DFT results

Task: estimate the PET-OMAD-S (machine-learned potential) result for NbIr3 [No. 221] (at p = 2 GPa).
Answer: lowest optical phonon frequency at Γ (imaginary shown as negative) 137.2 cm^-1

Task: estimate the r2SCAN+rVV10 with HSE06 band edges result for the cubic BaZrO3(100)/cubic Si(100) heterointerface.
Answer: valence band offset of the film with respect to the substrate -3.16 eV and conduction band offset of the film with respect to the substrate 0.403 eV

Q: What does HSE06 with spin–orbit coupling give for electrons in KPF6 [R-3]?
A: The Seebeck coefficient (1e+18 cm⁻³ doping, 900 K) is -568 μV K⁻¹, the Seebeck coefficient (1e+19 cm⁻³ doping, 900 K) is -371 μV K⁻¹ and the Seebeck coefficient (1e+20 cm⁻³ doping, 900 K) is -184 μV K⁻¹.

Task: estimate the r2SCANh result for Ag2GaBO4 [I-4].
Answer: V/N 11 Å3/atom

Q: What does HSE06 give for the BiScO4 (010) surface [No. 13] (top layer 2 O, then Bi, from the bulk band edges)?
A: The valence band maximum below the vacuum level is 8.3 eV.

Task: estimate the r²SCAN result for LaMgNiSn2 [No. 129].
Answer: worst-axis ρ0λ 71.5 ×10⁻¹⁶ Ω m²

Task: estimate the r2SCAN+U+rVV10 result for BaAgCuCl5 [C2/c].
Answer: Vzz(Cu) -10.3 ×10²¹ V/m², ηQ(Cu) 0.04, magnitude of e²qQ/h at the Cu site 54.9 MHz and Cu NQR frequency ν_NQR (highest line) 27.5 MHz

Q: What does evGW0@r2SCAN give for ReAlGe [No. 129]?
A: The theoretical band gap is 0.3 eV.

In experiments on As2O3 (phase not stated), the formation enthalpy is -157 kcal/mol (298 K).
Task: estimate the r2SCAN+rVV10 result for As2O3 [No. 56].
Answer: ΔHf -1.2 eV/atom

Q: What does r²SCAN give for Pa(SO4)3 [No. 176]?
A: The total spin magnetic moment with spin-orbit coupling is 1.00 μB per formula unit.

Q: What does r²SCAN give for V3GaC2 [No. 194]?
A: The crystallographic density Dx is 6.31 g/cm^3, the energy above the lowest-energy combination of other phases is -4 meV atom⁻¹, the atomization energy per atom is 5.95 eV/atom and the DOS at EF is 0.57 per eV per atom.

Task: estimate the r²SCAN result for Cu2B2SeS3 [C2] (at 600 K).
Answer: 100 × F_cubic/F_harmonic at classical thermal displacements 22, percent 4-phonon contribution to τ⁻¹ of heat-carrying phonons 12 and Wigner coherence term as a percentage of total κL 7

Task: estimate the r2SCAN0 result for Be31FeO32 [No. 42].
Answer: theoretical band gap 5.7 eV

Q: What does r2SCAN+rVV10 give for Tl2AgU2S6 [No. 12]?
A: The E_hull is 30 meV atom⁻¹, the atomization energy per atom is 4.62 eV/atom and the crystallographic density Dx is 6.54 g/cm^3.

Q: What does PBEsol give for ordered W0.5Mo0.5O2 [No. 65] (-2.25% strain along the [001] axis, no transverse cell relaxation)?
A: The theoretical band gap is 0.0 eV.

Q: What does r²SCAN give for Zr2O(PO4)2 [No. 64] (calculated at 600 K)?
A: The 100 × F_cubic/F_harmonic at classical thermal displacements is 18, the percent 4-phonon contribution to τ⁻¹ of heat-carrying phonons is 29 and the Wigner coherence term as a percentage of total κL is 28.

Q: What does HSE06 with spin–orbit coupling give for holes in YCu2ScO2Se2 [No. 99]?
A: The (S²σ/τ)_max at T = 300 K is 26 ×10¹⁰ W/(m K² s), the (S²σ/τ)_max at T = 600 K is 63 ×10¹⁰ W/(m K² s) and the (S²σ/τ)_max at T = 900 K is 85 ×10¹⁰ W/(m K² s).

Q: What does r2SCAN with HSE06 band edges give for a vacancy on the Ru sublattice (V_Ru) in TaRuAs [No. 216]?
A: The ZPL position for hole capture by a center of charge +1 is 1.04 eV, the reorganization energy for hole capture by the q = +1 defect is 0.10 eV, the luminescence peak if a centre of charge +1 captures a hole radiatively is 0.94 eV and the PL band width W(300 K) for hole capture by the +1 state is 0.17 eV.

Task: estimate the PBEsol result for NaLiZnS2 [No. 119] (remark: doubtful: the cell is unstable against strain in DFT).
Answer: c11 91.32 GPa, c12 9.12 GPa, c13 12.94 GPa, c33 68.84 GPa and c44 -12.20 GPa

Task: estimate the r2SCAN+rVV10 result for Se2S [No. 1].
Answer: elastic stiffness C24 -1.4 GPa, elastic stiffness C25 -5.2 GPa, elastic stiffness C26 -0.3 GPa, elastic stiffness C34 -0.4 GPa, elastic stiffness C35 -0.5 GPa and elastic stiffness C36 -0.8 GPa

Task: estimate the r2SCAN+rVV10 result for Na2Y2HfSe6 [No. 12].
Answer: ΔHf -1.8 eV/atom

Task: estimate the r2SCAN with spin–orbit coupling result for holes in rock-salt RbCl [Fm-3m].
Answer: Seebeck coefficient (1e+18 cm⁻³ doping, 300 K) 749 μV K⁻¹, Seebeck coefficient (1e+19 cm⁻³ doping, 300 K) 551 μV K⁻¹, Seebeck coefficient (1e+20 cm⁻³ doping, 300 K) 357 μV K⁻¹ and Seebeck coefficient (1e+21 cm⁻³ doping, 300 K) 186 μV K⁻¹

Q: What does LAK give for ScNi2Al [No. 194]?
A: The D(E) averaged from about 0.2 eV below to about 0.2 eV above EF is 0.795 states/eV per atom.

Task: estimate the r²SCAN result for SrLaAuS3 [No. 63].
Answer: Vzz(Sr) -3.02 ×10²¹ V/m², ηQ(Sr) 0.64, magnitude of e²qQ/h at the Sr site 22.3 MHz, Sr NQR frequency ν_NQR (highest line) 3.59 MHz, Vzz(La) 2.64 ×10²¹ V/m² and ηQ(La) 0.72

Q: What does r²SCAN give for RhGeS [P21] (remark: signs depend on the cell's orientation)?
A: The piezo constant e14 is -0.01 C/m2, the piezo constant e16 is -0.08 C/m2, the piezo constant e21 is -0.06 C/m2, the piezo constant e22 is -0.20 C/m2, the piezo constant e23 is -0.01 C/m2 and the piezo constant e25 is 0.15 C/m2.

Q: What does r²SCAN give for Sc2IrCu [No. 123]?
A: The average Bader charge of Sc is 1.57 e, the average Bader charge of Ir is -2.05 e and the average Bader charge of Cu is -1.08 e.

Task: estimate the r2SCAN+rVV10 result for GaS/BiTeBr bilayer.
Answer: binding energy Eb 10.79 meV/Å², interlayer separation 3.452 Å and potential step due to the interface dipole -0.02 eV

Task: estimate the r2SCAN+rVV10 result for C5H6F6O2 [No. 1].
Answer: E_hull 245 meV atom⁻¹, atomization energy per atom 4.38 eV/atom and crystallographic density Dx 2.05 g/cm^3

Task: estimate the r²SCAN result for LiCa2Al [No. 225].
Answer: D(EF) 0.63 per eV per atom

Task: estimate the HSE06 result for the H-H pair (H_i–H_i) in tetragonal GeO2.
Answer: E_bind (EF at the VBM, energy cost of separating the pair) -0.26 eV, E_bind (EF at midgap, energy cost of separating the pair) -0.26 eV, E_bind (EF at the CBM, energy cost of separating the pair) -0.26 eV and E_bind (neutral pair from neutral constituents, energy cost of separating the pair) -0.26 eV

Task: estimate the SevenNet-l3i5 (machine-learned potential) result for Al2NP [R3m] (at 2.5 GPa).
Answer: V/N 14 Å3/atom

Task: estimate the G0W0@r2SCAN result for ZrSeS [No. 156] (structure from r2SCAN with the rVV10 vdW correction).
Answer: theoretical Eg (direct) 2.26 eV